HSE06 + SOC run on BaCa₂MgSi₂O₈ (P3̄, trigonal), mobile electrons finished: (S²σ/τ)_max at T = 300 K = 2.6 ×10¹⁰ W/(m K² s), (S²σ/τ)_max at T = 600 K = 7.7 ×10¹⁰ W/(m K² s), (S²σ/τ)_max at T = 900 K = 14 ×10¹⁰ W/(m K² s)
r2SCAN + SOC run on Ge₈Se₇S (P1̄, triclinic), hole carriers (remark: The undoped crystal's own electrons and holes change the coefficient by 10 μV/K or more up to 10¹⁸ per cm³ at 900 K, and the second set's often at heavier doping and lower temperature too. Those values hang on the gap, and on giving electrons and holes the same relaxation time. r2SCAN usually makes a gap too narrow. HSE06 gives these bands a gap of 1.39 eV) finished: (S²σ/τ)_max at T = 300 K = 9.0 ×10¹⁰ W/(m K² s), (S²σ/τ)_max at T = 600 K = 21 ×10¹⁰ W/(m K² s), (S²σ/τ)_max at T = 900 K = 33 ×10¹⁰ W/(m K² s)
HSE06 + SOC run on HgZn₃Se₄ (Pmn2₁, orthorhombic), mobile electrons finished: (S²σ/τ)_max at T = 300 K = 1.4 ×10¹⁰ W/(m K² s), (S²σ/τ)_max at T = 600 K = 3.7 ×10¹⁰ W/(m K² s), (S²σ/τ)_max at T = 900 K = 6.6 ×10¹⁰ W/(m K² s)
HSE06 + SOC run on HgCdSe₂ (Pmn2₁, orthorhombic), hole carriers finished: largest ratio of power factor to scattering time at 600 K with a thermopower of at least 100 μV/K in magnitude = 15 ×10¹⁰ W/(m K² s)
HSE06 + SOC run on Ba₄SnF₁₀ (I4/m, tetragonal), hole carriers (remark: The holes are so heavy that they may hop rather than move in bands, which the calculation assumes) finished: (S²σ/τ)_max at T = 300 K = 8.4 ×10¹⁰ W/(m K² s), (S²σ/τ)_max at T = 600 K = 8.0 ×10¹⁰ W/(m K² s), (S²σ/τ)_max at T = 900 K = 6.7 ×10¹⁰ W/(m K² s)
r2SCAN + SOC run on AuAlS₂ (P6₃/mmc, hexagonal), mobile electrons finished: (S²σ/τ)_max at T = 300 K = 7.0 ×10¹⁰ W/(m K² s), (S²σ/τ)_max at T = 600 K = 20 ×10¹⁰ W/(m K² s), (S²σ/τ)_max at T = 900 K = 36 ×10¹⁰ W/(m K² s)
HSE06 + SOC run on K₂SrCdSb₂ (Pmc2₁, orthorhombic), mobile electrons finished: (S²σ/τ)_max at T = 300 K = 1.5 ×10¹⁰ W/(m K² s), (S²σ/τ)_max at T = 600 K = 6.2 ×10¹⁰ W/(m K² s), (S²σ/τ)_max at T = 900 K = 15 ×10¹⁰ W/(m K² s)
HSE06 + SOC run on InGa₇As₈ (F4̄3m, cubic), mobile electrons finished: largest ratio of power factor to scattering time at 300 K with a thermopower of at least 100 μV/K in magnitude = 0.94 ×10¹⁰ W/(m K² s), largest ratio of power factor to scattering time at 600 K with a thermopower of at least 100 μV/K in magnitude = 2.6 ×10¹⁰ W/(m K² s)